Simulation summary

When Sc2Ni3Si4 in Cmce, No. 64 is calculated with r2SCAN meta-GGA, the mean Bader charge (Sc) is 1.52 e, the mean Bader charge (Ni) is -0.72 e and the mean Bader charge (Si) is -0.22 e.
When PrCdAsO in P4/nmm, No. 129 is calculated with r2SCAN meta-GGA, the mean Bader charge (Pr) is 2.10 e, the mean Bader charge (Cd) is 0.42 e, the mean Bader charge (As) is -1.12 e and the mean Bader charge (O) is -1.40 e.
We ran r2SCAN+rVV10 on C11H11NO3S in P-1 and found that its mean Bader charge (C) is 0.33 e, its mean Bader charge (H) is 0.11 e, its mean Bader charge (O) is -1.24 e, its mean Bader charge (N) is -1.31 e and its mean Bader charge (S) is 0.17 e.
We ran r2SCAN meta-GGA on Ti2CdC MAX phase and found that its mean Bader charge (Ti) is 1.45 e, its mean Bader charge (Cd) is -0.78 e and its mean Bader charge (C) is -2.13 e.
When Mg5PtAu2 in Pbam, No. 55 is calculated with r2SCAN meta-GGA, the mean Bader charge (Mg) is 1.56 e, the mean Bader charge (Pt) is -3.05 e and the mean Bader charge (Au) is -2.37 e.
When Rb2Ni3F8 in C2/m, No. 12 is calculated with r2SCAN+U, the mean Bader charge (Rb) is 0.92 e, the mean Bader charge (Ni) is 1.48 e and the mean Bader charge (F) is -0.78 e.
When MgPt5Au2 in I4/mmm is calculated with r2SCAN meta-GGA, the mean Bader charge (Mg) is 1.66 e, the mean Bader charge (Pt) is -0.34 e and the mean Bader charge (Au) is 0.02 e.
We ran r2SCAN meta-GGA on Al2GeSe4 in Cccm, No. 66 and found that its mean Bader charge (Al) is 2.22 e, its mean Bader charge (Ge) is 0.85 e and its mean Bader charge (Se) is -1.32 e.